Simulation summary

1. monolayer PbI$_2$ supported on NbN (100): r²SCAN+rVV10 (remark: the sheet didn't stay whole) work of separation without relaxation 0.791 J/m², interfacial separation d$_{int}$ 3.10 Å, work function Φ of the contact 3.25 eV, vacuum-level shift ΔE$_{vac}$ upon sheet adsorption 0.944 eV
2. monoclinic AgAsKRb (No. 11): r²SCAN+rVV10 m$_e$* (DOS) 0.57 m₀, CB effective density of states at room temperature 1.1e+19 cm^-3, energy separation to the next conduction band 0.13 eV, hole effective mass m$_p$* 4.2 m₀, effective hole mass for density of states calculations 6.8 m₀, valence band effective density of states N$_v$ at room temperature 4.4e+20 cm^-3
3. orthorhombic PtTa$_3$ (No. 65), P = 8 GPa: PBEsol+SOC average volume per atom 16.3 A^3/atom
4. orthorhombic Rb$_2$S$_4$Zr (No. 61): r²SCAN+rVV10 shifted to the HSE06 gap refractive index along the a axis at 589 nm 2.47, refractive index n$_b$ at 589 nm 2.32, c-axis refractive index at 589 nm 2.24
5. monoclinic O$_9$V$_2$Zn$_4$ (No. 4), native vanadium interstitial: r²SCAN with HSE06 band edges (remark: further charges may be stable) number of singly occupied orbitals in the +5 charge state 0.00, number of singly occupied orbitals in the +4 charge state 1, number of singly occupied orbitals in the +3 charge state 2, number of singly occupied orbitals in the +2 charge state 3, number of singly occupied orbitals in the +1 charge state 4
6. orthorhombic LaLu$_2$O$_7$Ta (No. 63): r²SCAN directionally averaged hole effective mass (harmonic mean) 1.487 m₀, median optical transition energy 9.189 eV
7. monoclinic Co$_4$Ir$_2$Rh$_3$ (No. 12): r²SCAN mean Co Bader volume 10.6 Å³, mean Rh Bader volume 14.2 Å³, mean Ir Bader volume 15.2 Å³
8. Ba2EuCmO6 (Fm-3m): r²SCAN V$_{zz}$ at the Ba nucleus -0.94 ×10²¹ V/m², Ba quadrupolar asymmetry parameter η$_Q$ 0.00, size of the Ba NMR quadrupolar coupling C$_Q$ 5.38 MHz, highest NQR transition frequency for Ba 2.69 MHz, V$_{zz}$ at the O nucleus 4.18 ×10²¹ V/m², O quadrupolar asymmetry parameter η$_Q$ 0.00
9. orthorhombic CuPd$_5$Pt$_2$ (No. 71): r²SCAN L* (CIELAB colour) 89, redness (a*) 0.00, b* 4, chroma (C*$_{ab}$) 4
10. Ni4GaAl3 (R3): r²SCAN abs. cross section per particle volume (small sphere in water, 400–700 nm) 13 μm²/μm³, abs. cross section per particle volume (small sphere in water, 700–1350 nm) 5.1 μm²/μm³
11. hexagonal In$_3$IrRhTi$_3$ (No. 174): r²SCAN formation enthalpy -0.59 eV atom⁻¹
12. monoclinic AtBr$_3$Zr (No. 9): r²SCAN+rVV10 formation enthalpy -1.37 eV atom⁻¹